Q: What does r2SCAN+rVV10 give for monoclinic InAtBr in Cm?
A: The conventional cell volume (12 atoms) is 482.4 Å³.

Q: What does r2SCAN give for orthorhombic BaCaOS in Cmcm?
A: The unit cell volume is 376.8 Å³, the number of formula units Z is 4 and the volume per atom is 23.55 Å³.

Q: What does r2SCAN+D4 give for orthorhombic tellurium dioxide (TeO<sub>2</sub>) in P2<sub>1</sub>2<sub>1</sub>2<sub>1</sub>?
A: The volume of the conventional unit cell is 184.2 Å³, the number of formula units Z is 4 and the volume per atom is 15.35 Å³.

Q: What does r2SCAN+rVV10 give for rhombohedral Cu<sub>2</sub>AgSn<sub>3</sub>Sb<sub>3</sub> in R3?
A: The cell volume V (hexagonal axes) is 633.2 Å³, the number of formula units Z is 3 and the volume per atom is 23.45 Å³.

Q: What does r2SCAN0 give for Heusler Co<sub>2</sub>TiSi?
A: The unit cell volume (16 atoms) is 188.0 Å³ and the volume per atom is 11.75 Å³.

Q: What does r2SCAN give for orthorhombic ZnGaON in Pca2<sub>1</sub>?
A: The unit-cell volume (Z = 4) is 185.6 Å³.

Q: What does PET-OMAD-S (machine-learned potential) give for monoclinic Al<sub>3</sub>PAs<sub>2</sub> in Cc?
A: The unit-cell volume is 528.6 Å³, the number of formula units Z is 4 and the volume per atom is 22.03 Å³.

Task: estimate the PBEsol result for orthorhombic Zn<sub>4</sub>GaAl in Pmmm.
Answer: cell volume V 90.43 Å³, number of atoms in the cell 6 and volume per atom 15.07 Å³

Q: What does r2SCAN give for fresnoite (Ba<sub>2</sub>TiSi<sub>2</sub>O<sub>8</sub>)?
A: The unit cell volume (26 atoms) is 381.5 Å³.

Q: What does MS2 give for hexagonal NaBeP in P6<sub>3</sub>/mmc?
A: The unit cell volume (6 atoms) is 101.6 Å³.

Task: estimate the r2SCAN+rVV10 result for rhombohedral Ti<sub>3</sub>Te<sub>4</sub> in R-3m.
Answer: cell volume V (hexagonal axes, 21 atoms) 552.6 Å³

Q: What does PBEsol give for GaBAs2 in F-43m?
A: The unit cell volume (64 atoms) is 1156 Å³.

Task: estimate the PBEsol result for NiAs-type scandium monotelluride.
Answer: unit cell volume (4 atoms) 97.79 Å³

Task: estimate the HSE06+D3(BJ) result for monoclinic ZrTiSe<sub>5</sub>S in Pm.
Answer: unit cell volume 166.2 Å³, number of atoms in the cell 8 and volume per atom 20.78 Å³

Task: estimate the r2SCAN+rVV10 result for double perovskite Ba<sub>2</sub>ZnMoO<sub>6</sub>.
Answer: unit cell volume (Z = 4) 527.5 Å³

Q: What does HSE06 give for orthorhombic Co<sub>2</sub>Al<sub>2</sub>SiGe in Imma?
A: The volume of the conventional unit cell (24 atoms) is 328.5 Å³.

Q: What does r2SCAN give for tetragonal Sr<sub>2</sub>Ir<sub>3</sub>AuSb<sub>4</sub> in P-4m2?
A: The unit cell volume (10 atoms) is 229.3 Å³.

Q: What does LDA give for CaSnGeO5 in C2/c?
A: The unit cell volume is 394.3 Å³ and the number of atoms in the cell is 32.

Q: What does PET-OMat-S (machine-learned potential) give for trigonal CsLaSe<sub>2</sub> in P-3m1?
A: The unit cell volume is 148.8 Å³ and the number of atoms in the cell is 4.

Q: What does AM05 give for RbZn4P2As in P4/mmm?
A: The volume of the conventional unit cell is 166.5 Å³ and the number of formula units Z is 1.

Task: estimate the PBEsol result for monoclinic GaPb in C2/m.
Answer: volume of the unit cell (Z = 4) 192.7 Å³

Q: What does r2SCAN give for tetragonal SrCaGe in P4/nmm?
A: The conventional cell volume (6 atoms) is 189.9 Å³ and the volume per atom is 31.65 Å³.

Task: estimate the PBE result for tetragonal MgCd<sub>2</sub>ZnSe<sub>4</sub> in I-4.
Answer: unit cell volume 438.2 Å³ and number of formula units Z 2

Q: What does PBEsol give for cubic SrCa<sub>3</sub>Se<sub>4</sub> in Pm-3m?
A: The unit cell volume is 212.7 Å³ and the number of formula units Z is 1.

Task: estimate the rev-vdW-DF2 result for cubic ScHfRh<sub>2</sub> in Fm-3m.
Answer: unit cell volume 268.8 Å³ and number of formula units Z 4

Task: estimate the r2SCAN result for hexagonal NaZnP in P6<sub>3</sub>/mmc.
Answer: unit cell volume 118.6 Å³, number of formula units Z 2 and volume per atom 19.77 Å³

Task: estimate the PBEsol result for trigonal AlB<sub>2</sub>As<sub>2</sub>Sb in P3m1.
Answer: unit cell volume 108.3 Å³ and number of formula units Z 1

Q: What does PET-OMat-S (machine-learned potential) give for VMnZn in Ama2?
A: The cell volume V is 317.9 Å³ and the number of atoms in the cell is 24.

Task: estimate the SevenNet-0 (machine-learned potential) result for orthorhombic HfTiSi<sub>2</sub>O<sub>8</sub> in Imm2.
Answer: cell volume 235.9 Å³ and number of atoms in the cell 24

Task: estimate the HSE06 result for rhombohedral BaSrSbI in R3m.
Answer: cell volume V (hexagonal axes) 520.5 Å³, number of atoms in the cell 12 and volume per atom 43.37 Å³

Q: What does r2SCAN+rVV10 give for monoclinic BaPbV<sub>2</sub>O<sub>7</sub> in Pc?
A: The volume of the conventional unit cell (44 atoms) is 679.4 Å³.

Task: estimate the r2SCAN result for rhombohedral K<sub>2</sub>Nd<sub>2</sub>IrO<sub>7</sub> in R-3c.
Answer: unit-cell volume (hexagonal axes) 1062 Å³ and number of formula units Z 6